First-principles data

Formula & Symmetry & System & Functional & Remark & Result \\
\hline
Ti4MoWC4 & Pm & - & r2SCAN & - & lowest zone-center optical phonon frequency (negative if imaginary) 129.5 cm⁻¹ \\
NH4At & Imm2 & biaxially strained by +2% in the (001) plane & N12 & - & lowest zone-center optical phonon frequency (negative if imaginary) 36.62 cm⁻¹; ε_∞ (isotropic average) 2.980; long-wavelength index of refraction (isotropic average) 1.726 \\
AgZrRuRh & F-43m & - & HSEsol & - & lowest zone-center optical phonon frequency (negative if imaginary) 136.8 cm⁻¹ \\
CsO2Cl & C2/c & - & PBEsol & - & lowest zone-center optical phonon frequency (negative if imaginary) 21.42 cm⁻¹; ε_∞ (isotropic average) 2.345; long-wavelength index of refraction (isotropic average) 1.532 \\
KMg2GaO4 & I-42m & - & MACE-MPA-0 (machine-learned potential) & - & lowest zone-center optical phonon frequency (negative if imaginary) 155.6 cm⁻¹ \\
Zr2MnSi2 & C2/m & - & PBEsol & - & lowest zone-center optical phonon frequency (negative if imaginary) 120.0 cm⁻¹ \\
CsScS2 & R-3m & - & vdW-DF2 & - & lowest zone-center optical phonon frequency (negative if imaginary) 68.72 cm⁻¹ \\
V2CuS4 & Imm2 & - & MACE-MPA-0 (machine-learned potential) & - & lowest zone-center optical phonon frequency (negative if imaginary) 67.26 cm⁻¹ \\
NaAgAsCl6 & C2 & - & SevenNet-l3i5 (machine-learned potential) & - & lowest zone-center optical phonon frequency (negative if imaginary) 23.82 cm⁻¹ \\
Mg2V3O8 & P6_3mc & - & PBEsol & doubtful: the cells may differ in a second way, such as a distortion that only some of them made, so their differences needn't come from the stated change & lowest zone-center optical phonon frequency (negative if imaginary) 80.08 cm⁻¹ \\
ZrTiCu & I4mm & - & PET-OMat-S (machine-learned potential) & - & lowest zone-center optical phonon frequency (negative if imaginary) 144.0 cm⁻¹ \\
Sn3O4 & P21/c & +1.2% biaxial strain in the (100) plane & rVV10 & - & lowest zone-center optical phonon frequency (negative if imaginary) 70.37 cm⁻¹ \\
HfZr2 & P6/mmm & biaxially strained by -1.5% in the (0001) plane & PBEsol & - & lowest zone-center optical phonon frequency (negative if imaginary) 80.32 cm⁻¹ \\
Y2Ru2Zn & Immm & +2.4% shear strain between [010] and [100] & PET-MAD-S 1.6 (machine-learned potential) & - & lowest zone-center optical phonon frequency (negative if imaginary) 86.26 cm⁻¹ \\
Pb2SeTe & P4/nmm & biaxially strained by +1.6% in the (001) plane & PET-OMat-S (machine-learned potential) & - & lowest zone-center optical phonon frequency (negative if imaginary) -53.29 cm⁻¹ \\
La3CuSnSe7 & P6_3 & +2.4% biaxial (0001) strain at constant perpendicular cell length & PBEsol & - & lowest zone-center optical phonon frequency (negative if imaginary) 41.23 cm⁻¹; ε_∞ (isotropic average) 9.434; long-wavelength index of refraction (isotropic average) 3.071 \\